marcasite-type RuN2; r2SCAN; real part of the dielectric function at 633 nm -2.2; imaginary part of the dielectric function at 633 nm 28
Cr2Ni9Ge (No. 123); r2SCAN; real part of the dielectric function at 633 nm -11; imaginary part of the dielectric function at 633 nm 31
RuOF (No. 84); r2SCAN; stiffness coefficient c16 -4.6 GPa
KAg2SbS3 (No. 2); r2SCAN shifted to the HSE06 gap; long-wavelength limit of the optical refractive index n_∞ 2.47; high-frequency dielectric constant 6.10; n(589 nm) 2.69; Δn (long-wavelength limit) 0.175; optical birefringence at 589 nm 0.243; photon energy hν at the 1 per micron onset of direct absorption 2.74 eV